First-principles data

r²SCAN+rVV10 run on C8H5NiS3Se2 (P21) finished: energy separation to the next valence band of the same spin = 0.00 eV
r²SCAN+U+rVV10 run on rubidium mercury iron bromide (Rb2HgFeBr6) (C2/m) finished: energy separation to the next valence band of the same spin = 0.10 eV